Computed values

HSEsol run on K1 O6 V1 W1 (space group No. 9) finished: conventional cell volume (Z = 4) = 526.0 Å³
DFT (PBEsol) run on hexagonal HfRuP finished: conventional cell volume (Z = 3) = 131.5 Å³
DFT (PBEsol) run on Al4 Cu2 Ni1 Ru1 (space group No. 47) finished: conventional cell volume = 101.4 Å³, number of atoms in the cell = 8, volume per atom = 12.67 Å³
PBEsol+D3(BJ) run on Cd3 Hg1 S3 Se1 (space group No. 160) finished: conventional cell volume (hexagonal axes) = 602.2 Å³, number of formula units Z = 3
r2SCAN meta-GGA run on Cu3 O2 Tl1 (space group No. 164) finished: conventional cell volume = 96.72 Å³, number of atoms in the cell = 6
r2SCAN+D4 run on Cl2 I1 Si1 (space group No. 12) finished: conventional cell volume = 569.1 Å³, number of formula units Z = 4
DFT (PBEsol) run on Mo3Se4 (space group R-3) finished: conventional cell volume (hexagonal axes, Z = 6) = 866.2 Å³, volume per atom = 20.62 Å³
r2SCAN0 run on Mg15TiSi8O32 (space group R-3m) finished: conventional cell volume (hexagonal axes) = 1557 Å³, number of atoms in the cell = 168
DFT (PBEsol) run on Li3PSSe3 (space group Cm) finished: conventional cell volume = 345.1 Å³, number of atoms in the cell = 16
PET-MAD-S 1.6+D3(BJ) (machine-learned potential) run on 1T-tin disulfide finished: conventional cell volume = 68.67 Å³, number of formula units Z = 1
r2SCAN meta-GGA run on Cd1 S2 Tb4 (space group No. 63) finished: conventional cell volume = 704.2 Å³, number of atoms in the cell = 28
r2SCAN meta-GGA run on Cr1 Mn1 O6 Sb1 (space group No. 102) finished: conventional cell volume (18 atoms) = 184.0 Å³, volume per atom = 10.22 Å³